At the r²SCAN level, InAuTi (space group F4̄3m) (temperature: 600 K) shows a median phonon MFP for thermal transport of 70 nm, a median phonon group velocity (heat-carrying modes) of 2.2 km s⁻¹ and a median τph (heat carriers) of 28 ps.
At the r²SCAN level, Cd₂B₂O₅ (space group P1̄) (temperature: 300 K) shows a median phonon MFP for thermal transport of 18 nm, a median phonon group velocity (heat-carrying modes) of 2.4 km s⁻¹ and a median τph (heat carriers) of 6.6 ps.
At the r²SCAN level, BaSrGa4O8 (space group Imm2) (at 600 K) shows a median phonon MFP for thermal transport of 9.8 nm, a median phonon group velocity (heat-carrying modes) of 2.5 km s⁻¹ and a median τph (heat carriers) of 3.5 ps.
At the r²SCAN level, ZnMg₂O₃ (space group Cc) (temperature: 600 K) shows a median phonon MFP for thermal transport of 45 nm, a median phonon group velocity (heat-carrying modes) of 4.0 km s⁻¹ and a median τph (heat carriers) of 9.8 ps.